DFT results

Formula & Symmetry & Case & Theory & Remark & Result \\
\hline
monoclinic AsAuSe & #8 & - & r2SCAN+rVV10 & - & CIELAB lightness 75; CIELAB red-green coordinate a* 0.00; b* coordinate in CIELAB colour space 0.00; metric chroma C*$_{ab}$ 1 \\
orthorhombic AsSc$_{4}$Te$_{3}$ & #65 & - & Ziman's formula (on r2SCAN's electron-phonon coupling, with PBEsol's spin-orbit correction) & - & temperature coefficient of the phonon-limited resistivity at 300 K (r2SCAN, with any spin-orbit correction) 0.360 % per K \\
orthorhombic Co$_{2}$In$_{4}$Sc$_{5}$ & #55 & - & r2SCAN & - & modulus of elasticity in shear 52 GPa; Young modulus 130 GPa \\
HfO$_{4}$Zr & #115 & temperature: 300 K & r2SCAN & - & cubic force at classical thermal amplitudes (% of harmonic) 12; four-phonon percentage of the total scattering rate of heat-carrying phonons 14; off-diagonal contribution to lattice thermal conductivity in percent 16 \\
rhombohedral FeHf$_{2}$Mn$_{3}$ & #166 & - & r2SCAN & - & nearest-neighbour bond length d(Mn–Fe) 2.53 Å; NN Mn–Mn separation 2.53 Å; nearest-neighbour bond length d(Hf–Fe) 2.96 Å \\
Sc2Al & P63/mmc & (0001) surface, ending in half a plane of Sc over ScAl & r2SCAN & - & surface formation energy 1.55 J/m^2 \\
triclinic CuMn$_{2}$O$_{12}$P$_{3}$ & #2 & - & r2SCAN+U & - & formation energy relative to the convex hull 50 meV per atom; ρ$_{calc}$ 3.66 g cm⁻³ \\
beta-Zn2V2O7 & C2/m & - & r2SCAN & - & computed band gap 2.40 eV \\
WCo2 & Immm & - & PBEsol+DMFT & - & maximum dynamically screened moment of a d shell in the paramagnetic state 0.302 μB; maximum equal-time d-shell moment 1.476 μB; quasiparticle mass enhancement factor m*/m$_{b}$ 1.525 \\
KNb4O5F & P4/mmm & - & r2SCAN & - & Im ε$_{inter}$ at ħω = 3 eV 7.2; Im ε$_{inter}$ at ħω = 5 eV 4.1 \\
orthorhombic CoIn$_{2}$O$_{8}$Te & #65 & - & r2SCAN+U & - & mean atomic volume 11.7 Å³/atom \\
rhombohedral CdMgSe$_{2}$ & #160 & In-on-Cd substitution & r2SCAN+rVV10 with HSE06 band edges & further charges may be stable & no. of unpaired electrons for defect charge +1 0.00; no. of unpaired electrons for defect charge 0 1 \\
tetragonal CuNb & #123 & - & PBEsol & without LO-TO splitting & highest phonon wavenumber at q = 0 (without LO–TO splitting) 239 cm^-1 \\
orthorhombic Ba$_{4}$O$_{10}$Ru$_{3}$(001) surface & #64 & terminated by a half layer of O over RuO$_{2}$ & r2SCAN & - & Δz of surface O (positive away from the slab center) -0.23 Å \\
rhombohedral AlAs$_{4}$BGa$_{2}$ & #160 & - & r2SCAN & - & computed direct band gap 0.379 eV \\
Ti6CuAl5 & Cmmm & - & r2SCAN & - & d ln μ/d ln V of the magnetic moment μ 0.98; hydrostatic bulk modulus 117 GPa \\